Simulation summary

AsP3S6 (P2_1/m) by HSE06+D3 => unit cell volume 444.8 Å³, number of atoms in the cell 20
AsAuO4 (C2/c) by PET-OMAD-S (machine-learned potential) (remark: doubtful: it relaxed to a cell whose proportions differ from the given one's by over 8%) => unit cell volume (Z = 4) 383.0 Å³
SeTeZn2 (P3m1) by r²SCAN => unit cell volume 102.5 Å³, number of atoms in the cell 4
fcc nickel by LDA => unit cell volume 40.14 Å³, number of atoms in the cell 4
Pt4S7Se (Pm) by rev-vdW-DF2 => unit cell volume (12 atoms) 232.0 Å³
CsNa2AgO2 (I4/mmm) by LDA => unit cell volume (Z = 2) 210.7 Å³, volume per atom 17.56 Å³
La2Ni4Si3Zn (P4mm) by r²SCAN => unit cell volume 165.6 Å³, number of atoms in the cell 10
AgGa (R-3m) by PBEsol => unit cell volume (hexagonal axes, 6 atoms) 99.60 Å³
HgMgS2 (P3m1) by r²SCAN => unit cell volume 86.56 Å³, number of formula units Z 1
AlCl2O6Sr4Y (Pmma) by r2SCAN+rVV10 => unit cell volume (Z = 2) 460.0 Å³
wurtzite magnesium telluride by PET-MAD-S 1.6 (machine-learned potential) => unit cell volume 135.3 Å³, number of formula units Z 2
hcp Zn (P63/mmc) by PBEsol (remark: doubtful: the pseudopotential, basis or grid may have caused an error) => unit cell volume (2 atoms) 26.59 Å³